[r2SCAN+rVV10] tetragonal Si2H6Se (#96): V_zz at the Se nucleus = -30.4 ×10²¹ V/m², η_Q(Se) = 0.43